Formula & Symmetry & Method & Net moment [μB per atom] \\
\hline
C12H16Cl2MnN2O3 & P-1 & r2SCAN+rVV10 & 0.00 \\